First-principles data

Ag$_2$Al$_3$La (P6/mmm)
functional: DFT (PBEsol)
unit cell volume (6 atoms): 116.2 Å³
volume per atom: 19.37 Å³

CeHfO$_4$ (C2/c)
functional: SevenNet-0 (machine-learned potential)
unit cell volume: 311.0 Å³
number of formula units Z: 4

SiGe (Iba2)
functional: DFT (LDA)
unit cell volume: 300.4 Å³
number of formula units Z: 8
volume per atom: 18.78 Å³

BIr$_3$Ti (Pm$\bar{3}$m)
functional: DFT (r2SCAN)
unit cell volume: 67.85 Å³
number of atoms in the cell: 5
volume per atom: 13.57 Å³